First-principles data

[PET-MAD-S 1.6 (machine-learned potential)] rock-salt NaBr: cell volume = 210.7 Å³, number of atoms in the cell = 8